Calculated properties

DFT-r2SCAN run on B1 Pt2 Rh1 (Cm, monoclinic) finished: hyperbolic window width = 0.00 eV, avg. Im ε_inter for λ from 800 to 2500 nm = 55
DFT-r2SCAN run on Ag2 Sr2 Zn3 (C2/m, monoclinic) finished: hyperbolic window width = 0.00 eV, avg. Im ε_inter for λ from 800 to 2500 nm = 35
DFT-r2SCAN run on Pt2 Y1 Zn2 (I4/mmm, tetragonal) finished: hyperbolic window width = 0.00 eV, avg. Im ε_inter for λ from 800 to 2500 nm = 37
DFT-r2SCAN run on Cu1 Ge4 Pt3 Y2 (P-4m2, tetragonal) finished: hyperbolic window width = 0.00 eV, avg. Im ε_inter for λ from 800 to 2500 nm = 27